We ran r2SCAN+U on the calcium nickel indium oxide CaNiIn₂O₅ (Pmc2₁, orthorhombic) (remark: the magnetic order is undecided) and found that its largest atomic moment is 1.71 μB, its magnetisation is 0.00 T and its lead of parallel spins over the best other order is -38 meV per magnetic atom.
When the potassium iron selenide KFe₂Se₃ (Cmcm, orthorhombic) is calculated with r2SCAN (remark: without LO-TO splitting), the highest zone-center phonon is 313 cm-1.
We ran r2SCAN on the neutral V_{S} defect in Cu₂BeSiS₄ (I-42m, tetragonal) (S-rich conditions) and found that its unrelaxed formation energy is 4.08 eV and its change of net moment is 0.0 μB.
We ran HSE06 on KNaCuSi4O10 (P-1) and found that its sizes of the largest moments within atomic spheres (Cu) is 0.78 μB.
When the sodium thallium fluoride NaTlF₄ (P3₁21, trigonal) is calculated with r2SCAN, the rms displacement at 298 K (Na, c) is 0.120 Å, the rms displacement at 298 K (Na, perpendicular to c) is 0.125 Å, the rms displacement at 298 K (Tl, c) is 0.091 Å, the rms displacement at 298 K (Tl, perpendicular to c) is 0.085 Å, the rms displacement at 298 K (F, c) is 0.122 Å and the rms displacement at 298 K (F, perpendicular to c) is 0.123 Å.
We ran PBEsol+SOC on the uranium silver antimonide UAgSb₂ (P4/nmm, tetragonal) and found that its calculated band gap is 0.0 eV.
When Cr2Pd9Zn (P4/mmm) is calculated with r2SCAN, the formation energy is -0.2 eV/atom.
When Sc3InN4 (I4/mmm) (at 1.5 GPa) is calculated with PET-OMat-S (machine-learned potential), the lowest optical phonon at the zone centre (negative if imaginary) is 172.3 cm⁻¹, the mean lattice thermal conductivity at 300 K is 14.69 W/(m K), the lattice thermal conductivity across the c axis at 300 K is 15.42 W/(m K), the lattice thermal conductivity along the c axis at 300 K is 13.23 W/(m K) and the mean lattice thermal conductivity at 300 K with a single isotope of each element is 14.71 W/(m K).
When CuAs₂O₆ (C2/m, monoclinic) is calculated with r2SCAN+U+rVV10, the volume is 10 Å³/atom.
When P on S's site in 10H-ZnS (P63mc) (site 2b at 1/3 2/3 0.88) is calculated with r2SCAN with HSE06 band edges, the transition level above valence band (0/-1) is 1.13 eV and the transition level below conduction band (0/-1) is 2.25 eV. In the lab, ZnS (phase not stated) shows a defect level above the valence band of 550 meV (for P, acceptor).
We ran DSH on LiIO₃ (Pmn2₁, orthorhombic) and found that its calculated smallest direct gap is 5.530 eV and its median energy of the optical transitions is 9.554 eV.
When RuCo₃Al₄ intermetallic (P4/mmm, tetragonal) is calculated with OFR2, the density of states within about 0.2 eV of the Fermi level is 0.358 states/eV per atom.
When CeWO5 (C2/c) is calculated with r2SCAN, the electrons per atom (filled shells, O 2p) is 4.7 and the band centre from the valence band top (filled shells, O 2p) is -2.43 eV.
We ran r2SCAN+U on the barium copper vanadium fluoride Ba₂Cu₂VF₁₂ (P-1, triclinic) and found that its energy above hull is 6 meV/atom and its density is 4.93 g/cm³.
We ran r2SCAN+U on the rubidium copper iron chloride Rb₂CuFeCl₆ (Fm-3m, cubic) and found that its density is 3.48 g/cm³.
When Ir₄RhAl₅ intermetallic (P4/m, tetragonal) is calculated with PET-OMAD-S (machine-learned potential), the lowest optical phonon at the zone centre (negative if imaginary) is 107.1 cm⁻¹.